Calculated properties

C$_{12}$H$_{28}$N$_6$NiO$_6$ (#2) | r2SCAN+rVV10 | computed band gap 1.80 eV
Rb$_2$ZrW$_3$O$_{12}$ (#5) | r2SCAN | computed band gap 3.40 eV
PbFe12O19 (P63/mmc) | HSE06 | computed band gap 2.82 eV [measured: band gap = 2.3 eV (n-type electrode)]
BaAl$_8$V$_4$O$_{17}$ (#194) | r2SCAN+U | computed band gap 1.96 eV